| crystal | space group | method | result |
|---|---|---|---|
| ScZrS2 | R3m | r²SCAN | number of 3d electrons per scandium atom in filled states 2.0; Sc 3d-band center vs. EF (occupied states) -3.60 eV; number of 4d electrons per zirconium atom in filled states 3.2; Zr 4d-band center vs. EF (occupied states) -3.53 eV; number of 3p electrons per sulfur atom in filled states 4.6; S 3p-band center vs. EF (occupied states) -5.77 eV |
| B₄Mn₂Ti | Immm, no. 71 | r²SCAN | number of 3d electrons per titanium atom in filled states 2.9; Ti 3d-band center vs. EF (occupied states) -3.16 eV; number of 3d electrons per manganese atom in filled states 5.7; Mn 3d-band center vs. EF (occupied states) -2.53 eV; number of 2p electrons per boron atom in filled states 2.6; B 2p-band center vs. EF (occupied states) -4.98 eV |
| ordered SrAu₃Ge₀.₅Si₀.₅ | Pmmn, no. 59 | r²SCAN | number of 3p electrons per silicon atom in filled states 3.4; Si 3p-band center vs. EF (occupied states) -4.26 eV |
| Am₂Hf₂O₇ pyrochlore | - | r²SCAN | number of 6d electrons per americium atom in filled states 1.1; DOS-weighted average of E − E_VBM over occupied Am 6d states -4.78 eV; number of 5f electrons per americium atom in filled states 6.3; DOS-weighted average of E − E_VBM over occupied Am 5f states -0.92 eV; number of 5d electrons per hafnium atom in filled states 1.7; DOS-weighted average of E − E_VBM over occupied Hf 5d states -5.09 eV |
| Ba₂Ir | C2/m, no. 12 | r2SCAN+rVV10 | number of 5p electrons per barium atom in filled states 6.0; Ba 5p-band center vs. EF (occupied states) -13.73 eV; number of 5d electrons per iridium atom in filled states 8.7; Ir 5d-band center vs. EF (occupied states) -1.83 eV |
| Se₃SnZr | C2/m, no. 12 | r2SCAN+rVV10 | number of 4d electrons per zirconium atom in filled states 2.7; number of 5s electrons per tin atom in filled states 1.8; DOS-weighted average of E − E_VBM over occupied Sn 5s states -5.59 eV; number of 5p electrons per tin atom in filled states 1.8; number of 4p electrons per selenium atom in filled states 4.5; DOS-weighted average of E − E_VBM over occupied Se 4p states -2.52 eV |
| CrGe₄Pt₃Y₂ | P-4m2, no. 115 | r²SCAN | number of 4s electrons per germanium atom in filled states 1.4; Ge 4s-band center vs. EF (occupied states) -9.30 eV; number of 4p electrons per germanium atom in filled states 3.0; Ge 4p-band center vs. EF (occupied states) -3.88 eV |
| Sc8PSe3S3 | R-3m | r²SCAN | number of 3d electrons per scandium atom in filled states 2.0; Sc 3d-band center vs. EF (occupied states) -3.00 eV; number of 3p electrons per phosphorus atom in filled states 4.0; P 3p-band center vs. EF (occupied states) -3.70 eV; number of 4p electrons per selenium atom in filled states 4.8; Se 4p-band center vs. EF (occupied states) -4.88 eV |
| Pd2Cu3Zn4 | C2/m | r²SCAN | number of 4d electrons per palladium atom in filled states 9.6; Pd 4d-band center vs. EF (occupied states) -3.46 eV; number of 3d electrons per copper atom in filled states 9.8; Cu 3d-band center vs. EF (occupied states) -3.10 eV; number of 3d electrons per zinc atom in filled states 10; Zn 3d-band center vs. EF (occupied states) -7.65 eV |
| BiCu₂F₈ | I222, no. 23 | r2SCAN+U | number of 2p electrons per fluorine atom in filled states 5.6; F 2p-band center vs. EF (occupied states) -3.12 eV |
| C₁₂H₁₀Cl₂N₂Zn | P-1, no. 2 | r2SCAN+rVV10 | number of 2p electrons per carbon atom in filled states 2.8; DOS-weighted average of E − E_VBM over occupied C 2p states -4.78 eV; number of 3p electrons per chlorine atom in filled states 5.7; DOS-weighted average of E − E_VBM over occupied Cl 3p states -1.37 eV |
| Cl₄Np₂O₅ | P-1, no. 2 | r2SCAN+rVV10 | number of 6d electrons per neptunium atom in filled states 1.8; DOS-weighted average of E − E_VBM over occupied Np 6d states -3.47 eV; number of 5f electrons per neptunium atom in filled states 3.7; DOS-weighted average of E − E_VBM over occupied Np 5f states -2.35 eV; number of 2p electrons per oxygen atom in filled states 4.2; DOS-weighted average of E − E_VBM over occupied O 2p states -3.11 eV |